Computed values

r²SCAN run on Y3PdPtAgIn3 in P-6 finished: field gradient Vzz (Y) = 4.57 ×10²¹ V/m², field gradient's asymmetry (Y) = 0.19, field gradient Vzz (Pd) = 17.4 ×10²¹ V/m², field gradient's asymmetry (Pd) = 0.00, quadrupole coupling size (Pd) = 277 MHz, highest NQR line (Pd) = 83.1 MHz
r2SCAN+U+rVV10 run on CaAgCoCl5 in C2/c finished: field gradient Vzz (Ag) = 8.64 ×10²¹ V/m², field gradient's asymmetry (Ag) = 0.79, field gradient Vzz (Ca) = 1.97 ×10²¹ V/m², field gradient's asymmetry (Ca) = 0.73, quadrupole coupling size (Ca) = 1.95 MHz, highest NQR line (Ca) = 0.393 MHz
r2SCAN+rVV10 run on Cs2Rb3SrBr6 in C2/m finished: field gradient Vzz (Cs) = 3.07 ×10²¹ V/m², field gradient's asymmetry (Cs) = 0.31, quadrupole coupling size (Cs) = 0.255 MHz, highest NQR line (Cs) = 0.054 MHz, field gradient Vzz (Sr) = -0.93 ×10²¹ V/m², field gradient's asymmetry (Sr) = 0.07
r2SCAN+rVV10 run on SiC6N4H8F6 in Cmmm finished: field gradient Vzz (Si) = 2.68 ×10²¹ V/m², field gradient's asymmetry (Si) = 0.29, field gradient Vzz (N) = 7.13 ×10²¹ V/m², field gradient's asymmetry (N) = 0.69, quadrupole coupling size (N) = 3.52 MHz, highest NQR line (N) = 3.25 MHz
r²SCAN run on RaBe2As2 in I4/mmm finished: field gradient Vzz (Ra) = -16.8 ×10²¹ V/m², field gradient's asymmetry (Ra) = 0.00, field gradient Vzz (Be) = 0.00 ×10²¹ V/m², field gradient Vzz (As) = -1.90 ×10²¹ V/m², field gradient's asymmetry (As) = 0.00, quadrupole coupling size (As) = 14.3 MHz
r²SCAN run on AgTiS2 in R-3m finished: field gradient Vzz (Ag) = -16.7 ×10²¹ V/m², field gradient's asymmetry (Ag) = 0.00, field gradient Vzz (Ti) = -3.06 ×10²¹ V/m², field gradient's asymmetry (Ti) = 0.00, quadrupole coupling size (Ti) = 18.3 MHz, highest NQR line (Ti) = 3.92 MHz
r²SCAN run on Li2TlPuO6 in R3 finished: field gradient Vzz (Tl) = 0.42 ×10²¹ V/m², field gradient's asymmetry (Tl) = 0.00
r2SCAN+rVV10 run on C7H7N3O in P21/c finished: field gradient Vzz (O) = 16.1 ×10²¹ V/m², field gradient's asymmetry (O) = 0.90, quadrupole coupling size (O) = 9.97 MHz, highest NQR line (O) = 2.68 MHz
r2SCAN+rVV10 run on CsPbBeCl5 in C2/c finished: field gradient Vzz (Be) = -0.028 ×10²¹ V/m², field gradient's asymmetry (Be) = 0.50, quadrupole coupling size (Be) = 0.036 MHz, highest NQR line (Be) = 0.019 MHz
r2SCAN+U run on LiCdMnCl6 in P42nm finished: field gradient Vzz (Li) = 0.112 ×10²¹ V/m², field gradient's asymmetry (Li) = 0.39, quadrupole coupling size (Li) = 0.109 MHz, highest NQR line (Li) = 0.056 MHz, field gradient Vzz (Cd) = 11.1 ×10²¹ V/m², field gradient's asymmetry (Cd) = 0.11
r²SCAN run on Y3Pd20Ge6 in Fm-3m finished: field gradient Vzz (Ge) = 3.87 ×10²¹ V/m², field gradient's asymmetry (Ge) = 0.00, quadrupole coupling size (Ge) = 18.4 MHz, highest NQR line (Ge) = 3.06 MHz
r2SCAN+rVV10 run on RbAg2SbSe4 in I-42m finished: field gradient Vzz (Sb) = 0.88 ×10²¹ V/m², field gradient's asymmetry (Sb) = 0.00, quadrupole coupling size (Sb) = 11.6 MHz, highest NQR line (Sb) = 3.48 MHz, field gradient Vzz (Se) = 41.5 ×10²¹ V/m², field gradient's asymmetry (Se) = 0.62